Calculations on cubic SnAsO₃ (space group Fm3̄m) with SevenNet-l3i5 (machine-learned potential) yield a unit cell volume of 509.5 Å³ and a number of atoms in the cell of 40.
Calculations on Nb8AlCr3Mo4 (space group Pm-3m) with MACE-MPA-0 (machine-learned potential) yield a cell volume V (Z = 1) of 258.2 Å³.
Calculations on tetragonal FePt₂Ni (space group P4/mmm) with N12 yield a cell volume V of 52.57 Å³ and a number of formula units Z of 1.
With r2SCAN+rVV10, we obtain for TiW7 (space group P4/mmm) a unit cell volume of 125.7 Å³ and a number of formula units Z of 1.
Calculations on orthorhombic NaYSeTe (space group I2₁2₁2₁) with PET-MAD-S 1.6 (machine-learned potential) yield a unit cell volume (Z = 4) of 531.6 Å³ and a volume per atom of 33.22 Å³.
Calculations on cubic Sr₂Au₆Pb (space group Fm3̄m) with DFT (r2SCAN) yield a cell volume of 894.0 Å³, a number of atoms in the cell of 36 and a volume per atom of 24.83 Å³.
Calculations on tetragonal HfCo₄Ge₃ (space group I4/mmm) with DFT (PBEsol) yield a unit-cell volume (16 atoms) of 199.9 Å³.
Calculations on orthorhombic Ta₃NbN₄ (space group Imm2) with PET-OMat-S (machine-learned potential) yield a cell volume of 175.9 Å³, a number of formula units Z of 2 and a volume per atom of 11.00 Å³.